DFT results

## Ti2CrIr [P4/mmm]
r2SCAN results
site moments (Ti): -0.32 μB
site moments (Cr): 1.57 μB
site moments (Ir): 0.03 μB

## Na12Nb4O15(O2) [P1], (-111) facet
r2SCAN results
surface energy: 0.38 J/m2

## Sc3LuO6 [P3m1]
r2SCAN results
electron effective mass: 1.10 m_e

## ScGaAl2O6 [C2/c], at 300 K
r2SCAN results
lattice thermal conductivity (a): 7.3 W/(m K)
lattice thermal conductivity (b): 7.8 W/(m K)
lattice thermal conductivity (c): 12 W/(m K)